First-principles data

| compound | symmetry | theory | atomic volume [Å^3/atom] |
|---|---|---|---|
| SrFe2C2 | I4/mmm, No. 139 | r2SCAN | 12.7 |
| MoSn2 | I4/mmm, No. 139 | r2SCAN | 19.4 |